Q: What does r2SCAN+U give for LaMoO4 in I41/a?
A: The linear pressure coefficient of Eg is -15.0 meV/GPa, the calculated bandgap volume deformation potential αV is 1.78 eV, the calculated logarithmic volume derivative of the minimum direct bandgap is 1.42 eV, the logarithmic volume derivative of the magnetic moment is 0.05 and the bulk modulus B is 118 GPa.